Compound, Symmetry, Theory, Result
CrMn3Ir12, #123, DFT (r2SCAN), unit-cell volume (16 atoms) 222.1 Å³
Li2AlBZrO6, R3m, DFT-PBE, "unit cell volume (hexagonal axes, Z = 3) 441.2 Å³"
Cu2ZnGeSe4, #31, PET-OMAD-S (machine-learned potential), unit-cell volume (16 atoms) 341.8 Å³
LiTcIr2, #187, DFT (r2SCAN), cell volume V (Z = 3) 166.3 Å³
Tl2CdPbS4, #121, DFT (r2SCAN), unit-cell volume 424.3 Å³; number of formula units Z 2; volume per atom 26.52 Å³
B2Se3, #36, MACE-MPA-0 (machine-learned potential), cell volume V (Z = 4) 368.5 Å³
C28H24CoN4O10, #2, r2SCAN+rVV10, unit cell volume (67 atoms) 617.1 Å³
Zn6S5Se, #21, hybrid DFT (HSE06), volume of the conventional unit cell 491.2 Å³; number of formula units Z 2; volume per atom 20.47 Å³
Zr3Mn3Bi2, #155, DFT-PBE, "volume of the conventional unit cell (hexagonal axes, Z = 3) 477.0 Å³"
ordered Cd0.875Zn0.125Se0.125Te0.875, #160, SevenNet-0 (machine-learned potential), "unit-cell volume (hexagonal axes, 48 atoms) 1667 Å³"
NbNi6Be, Pm-3m, DFT (r2SCAN), volume of the conventional unit cell 350.1 Å³; number of formula units Z 4
CsNa2HSe2, #107, DFT-PBE, unit-cell volume (Z = 2) 338.2 Å³